Simulation summary

- Al6WO12 (aluminum tungsten oxide) (space group R-3): hybrid DFT (HSE06) Young's modulus E from the HSE06 hybrid functional 421 GPa, HSE06 shear modulus G 171 GPa, modulus of volume elasticity 263 GPa